First-principles data

Crystal	Space group	Case	Theory	Remark	Result	experiment
AgIn₃Sb₂Te₂	P-4m2, tetragonal	+3% biaxial strain in the (001) plane	PET-OMAD-S+D3(BJ) (machine-learned potential)	-	lowest Γ-point phonon frequency excluding acoustic modes (imaginary reported as negative) 28.38 cm⁻¹	-
TaRuP	Pnma	-	r²SCAN + spin-orbit coupling	The undoped crystal's own electrons and holes change the coefficient by 10 μV/K or more up to 10²¹ per cm³ at 300 K, up to 10²¹ at 600 K and up to 10²¹ at 900 K, and the second set's often at heavier doping and lower temperature too. Those values, of which some even have their sign reversed, hang on the overlap, and on giving electrons and holes the same relaxation time. r2SCAN can close a real gap. HSE06 gives these bands no gap	intrinsic electron or hole concentration at room temperature 9.1e+20 cm⁻³; intrinsic electron or hole concentration at 600 K 1e+21 cm⁻³; intrinsic electron or hole concentration at 900 K 1.2e+21 cm⁻³	-
TiTa3	C2/m	-	BEEF-vdW	-	volume per atom 18 A^3/atom	-
HfTaGa₆	P4/mmm, tetragonal	-	r2SCAN meta-GGA	-	Ga 4p orbital occupancy per atom 2.0; Ga 4p-band center vs. E_F (occupied states) -4.27 eV	-
K2TiSi3O9	R3	-	r2SCAN meta-GGA	-	B_0 50 GPa	-
wolframite-type MgWO4	P2/c	Al on Mg's site	r²SCAN with HSE06 band edges	further charges may be stable	spectral width of the emission at room temperature (h⁺ capture, initial q = 0) 0.67 eV	-
SrSc₄Pd₅	P4/mmm, tetragonal	-	r2SCAN meta-GGA	-	free-carrier plasma energy without interband screening 4.88 eV; lowest principal unscreened plasma frequency 2.72 eV; lowest plasmon energy 10.53 eV; plasmonic FOM (−Re ε/Im ε) at 633 nm 0.73; solar absorptance at zero transmittance 38 %; VLT (10 nm film) 52 %	-
EuAlB₃O₇	Cmme, orthorhombic	-	r2SCAN meta-GGA	-	B 2p orbital occupancy per atom 0.9; boron 2p band centre (filled states only, valence band top at zero) -10.06 eV; O 2p orbital occupancy per atom 4.4; oxygen 2p band centre (filled states only, valence band top at zero) -7.85 eV	-
Ge₄RuP₄	P1, triclinic	+3% biaxial strain in the (001) plane, other dimensions held	PET-MAD-S 1.6 (machine-learned potential)	-	energy relative to the unstrained structure 23.21 meV atom⁻¹; mean in-plane stress (negative in compression) 6.472 GPa	-
tetragonal Zn₃P₂ (101)/β-YSF (0001) interface	-	-	r²SCAN+rVV10	-	interface separation energy 0.663 J/m²; shortest interatomic distance across the interface 1.97 Å; interface dipole potential -0.743 eV	-
ordered Ba₀.₅Sr₀.₅Al₂O₄	Imm2, orthorhombic	-	r2SCAN meta-GGA	-	vibrational Helmholtz energy A_vib at 50 K 78 meV atom⁻¹; vibrational Helmholtz energy A_vib at 100 K 77 meV atom⁻¹; vibrational Helmholtz energy A_vib at 200 K 68 meV atom⁻¹; vibrational Helmholtz energy A_vib at 298 K 52 meV atom⁻¹; vibrational Helmholtz energy A_vib at 600 K -29 meV atom⁻¹; vibrational Helmholtz energy A_vib at 1000 K -189 meV atom⁻¹	-
SrPd₅As₃	Cmcm, orthorhombic	-	r2SCAN meta-GGA	-	CIE L* 78; redness (a*) 3; b* (CIELAB color) 6; colour coordinate C* (CIELAB) 7	-
Cd₅ZnSSe₅	P3m1, trigonal	-3% biaxial strain in the (0001) plane	GLLB-SC	-	directionally averaged hole effective mass (harmonic mean) 0.303 m_e	-
diamond-cubic germanium	-	Sn-vacancy complex (V_Ge–Sn_Ge)	HSE06 hybrid DFT	-	transition level ε(2-/-) measured from the VBM 0.34 eV; transition level ε(2-/-) measured down from the CBM 0.41 eV	-
FeAuF₆	R-3, rhombohedral	+1.6% biaxial strain in the (10-10) plane	r2SCAN meta-GGA	-	largest local spin magnetic moment μ_spin 3.986 μB; energy relative to the unstrained structure 1.348 meV atom⁻¹; mean in-plane stress (negative in compression) 0.994 GPa	-
skutterudite rhodium triantimonide	-	-	vdW-DF3-opt2	-	B_0 92 GPa	bulk modulus = 95 GPa (skutterudite)